DFT results

When AlB3N2As2 (P-6m2) is calculated with vdW-DF3-opt1, the unit-cell volume (Z = 1) is 118.6 Å³ and the volume per atom is 14.82 Å³.
We ran r2SCAN+U on MgV2O6 (C222) and found that its unit-cell volume is 342.9 Å³ and its number of formula units Z is 2.
We ran r2SCAN+D4 on Cd5OS4 (I-4) and found that its unit cell volume is 458.8 Å³ and its number of formula units Z is 2.
When bismuth trioxide (Bi2O3) (Pa-3) is calculated with HSE06, the conventional cell volume is 1504 Å³ and the number of atoms in the cell is 80.
We ran r2SCAN on MgNi6Zn6 (Immm) and found that its unit cell volume is 332.3 Å³ and its number of formula units Z is 2.
We ran SevenNet-0 (machine-learned potential) on GaAl3O6 (R3) and found that its unit-cell volume (hexagonal axes) is 271.9 Å³ and its number of formula units Z is 3.
We ran PET-MAD-S 1.6 (machine-learned potential) on Ti3ZnN2 (P63/mmc) and found that its unit cell volume is 140.4 Å³, its number of formula units Z is 2 and its volume per atom is 11.70 Å³.
When Pt2S3Te (P3m1) is calculated with HSE06+D3(BJ) (remark: doubtful: it relaxed to a cell whose proportions differ from the given one's by over 8%), the unit-cell volume is 108.8 Å³ and the number of atoms in the cell is 6.
When TlPbLaSe6 (I422) is calculated with r2SCAN, the unit cell volume (Z = 4) is 1025 Å³.
We ran PBEsol on ZnCd2In3P3Se3 (Cm) and found that its cell volume V (24 atoms) is 618.4 Å³ and its volume per atom is 25.77 Å³.
When NbSiSe (P4/nmm) is calculated with r2SCAN+rVV10, the unit cell volume (6 atoms) is 110.7 Å³.
We ran r2SCAN+U on Mn2MoO6 (P-1) and found that its unit-cell volume is 200.5 Å³ and its number of formula units Z is 2.
We ran PBEsol on Li2AuIn (F-43m) and found that its cell volume is 266.2 Å³ and its number of formula units Z is 4.
When TiBrCl (P4/nmm) is calculated with LDA, the unit cell volume (Z = 2) is 122.8 Å³.
We ran r2SCAN on MoCo2 (Immm) and found that its unit cell volume (6 atoms) is 73.74 Å³ and its volume per atom is 12.29 Å³.
We ran r2SCAN on Pd2Au3Ag (C2/m) and found that its volume of the conventional unit cell (12 atoms) is 199.1 Å³ and its volume per atom is 16.59 Å³.